Fe₄Sr₃O₇ (Cmmm) | r2SCAN+U | unit cell volume: 390.3 Å³ | number of formula units Z: 2 | volume per atom: 13.94 Å³
SiSeS (P4/mbm) | r2SCAN | conventional cell volume (Z = 4): 236.5 Å³
Zr₈AlN₇ (P6₃/mmc) | r2SCAN | conventional cell volume: 420.5 Å³ | number of atoms in the cell: 32
In4AuSb5 (Imm2) | BEEF-vdW | unit cell volume: 724.0 Å³ | number of formula units Z: 2
AlScPbS₄ (P2₁) | r2SCAN | unit cell volume: 323.1 Å³ | number of atoms in the cell: 14 | volume per atom: 23.08 Å³
IrGe (Pnma) | PBEsol | unit-cell volume: 123.4 Å³ | number of atoms in the cell: 8
KAlO2 (Pna21) | r2SCAN+rVV10 | unit cell volume: 229.5 Å³ | number of atoms in the cell: 16
SnPd₅Si (P4/mmm) | r2SCAN | unit cell volume (Z = 1): 109.5 Å³
bismuth(III) phosphate (Cmcm) | HSE06 | unit-cell volume: 326.2 Å³ | number of atoms in the cell: 24
Sr₂KCsF₆ (Pmc2₁) | r2SCAN | conventional cell volume: 404.0 Å³ | number of formula units Z: 2 | volume per atom: 20.20 Å³
Bi₄ScLa₂Ca (P2/m) | r2SCAN+rVV10 | unit cell volume (Z = 1): 264.7 Å³
Pd4Cu3Sn2 (C2/m) | PBEsol | volume of the conventional unit cell: 264.7 Å³ | number of atoms in the cell: 18 | volume per atom: 14.71 Å³
CsCl-type PdMg | r2SCAN | unit cell volume (2 atoms): 31.32 Å³ | volume per atom: 15.66 Å³
Nb₂CSi (R3̄m) | PET-MAD-S 1.6 (machine-learned potential) | conventional cell volume (hexagonal axes, 12 atoms): 168.7 Å³ | volume per atom: 14.06 Å³
Rh₅Ta₃ (Amm2) | HSE06 | volume of the unit cell: 240.1 Å³ | number of formula units Z: 2
AlBaGe (P6̄m2) | r2SCAN+rVV10 | conventional cell volume: 84.33 Å³ | number of atoms in the cell: 3